Simulation summary

## Mn5Co3 [Cmmm], neutral Mn-on-Co antisite (MnCo) (next to 2 Co and 10 Mn), Mn-rich case, periodic cell with 32 atoms
r²SCAN results
remark: doubtful: it includes the strain energy of another functional's geometry
formation energy: 0.7 eV

## IrCoNiAl3 [Amm2], neutral Co vacancy (VCo), 24-atom cell, μi = μi(pure element)
BEEF-vdW results
remark: doubtful: it includes the strain energy of another functional's geometry
formation energy: 0.8 eV

## Al2Se3 [P3m1], neutral H interstitial (H_i), Se-rich case, periodic cell with 45 atoms
PBEsol+D3 results
remark: doubtful: it includes the strain energy of another functional's geometry
formation energy: 1.1 eV

## Ga6AlN3P4 [R3m], neutral P vacancy (VP) (site 1 of 4), 42-atom cell, μi = μi(pure element)
OFR2 results
remark: doubtful: it includes the strain energy of another functional's geometry
formation energy: 2.3 eV

## LiMnSb [P4/nmm], neutral Sb self-interstitial (Sb_i), 24-atom cell, μi = μi(pure element)
PET-OMat-S (machine-learned potential) results
formation energy: 0.0 eV

## CaLaCo4 [F-43m], neutral Ca vacancy (VCa), 24-atom cell, μi = μi(pure element)
SevenNet-0 (machine-learned potential) results
formation energy: -0.1 eV

## Cd8Se5Te3 [Pm], neutral Cd vacancy (VCd) (site 4 of 8), 32-atom cell, μi = μi(pure element)
HSE06 results
remark: doubtful: it includes the strain energy of another functional's geometry
formation energy: 3.8 eV

## InAl2NP2 [Imm2], neutral In vacancy (VIn), 30-atom cell, μi = μi(pure element)
PBEsol results
remark: doubtful
formation energy: 4.2 eV

## Ga8Te3SeS4 [P1], neutral Se-on-Te antisite (SeTe) (site 1 of 3), 32-atom cell, μi = μi(pure element)
r2SCAN+D4 results
formation energy: -0.6 eV

## Ba2LuNbO6 [Fm-3m], neutral O vacancy, O-rich
HSE06 results
formation energy: 6.5 eV

## Hf3S5Te [P31m], neutral Te vacancy (VTe), 54-atom cell, μi = μi(pure element)
r²SCAN results
remark: doubtful: it includes the strain energy of another functional's geometry
formation energy: 2.7 eV

## HfZrSn2S8 [C2/m], neutral S vacancy (VS) (next to 1 Hf, 1 Sn and 1 Zr), 24-atom cell, μi = μi(pure element)
optB88-vdW results
formation energy: 1.8 eV

## Y3IrPdAgIn3 [P3], neutral In vacancy (VIn), 27-atom cell, μi = μi(pure element)
PBEsol results
formation energy: 1.3 eV

## PtAl4Si [R-3m], neutral Si interstitial, 24-atom cell, from the pure elements
optB88-vdW results
remark: doubtful: it includes the strain energy of another functional's geometry
formation energy: 2.1 eV

## K3BiO4 [P-1], neutral O vacancy (VO) (site 1 of 4), 32-atom cell, μi = μi(pure element)
SevenNet-l3i5 (machine-learned potential) results
formation energy: 1.3 eV

## Cu3SbSe4 [P-43m], neutral Sb vacancy (VSb), 32-atom cell, μi = μi(pure element)
HSE06 results
remark: doubtful: it includes the strain energy of another functional's geometry
formation energy: 3.6 eV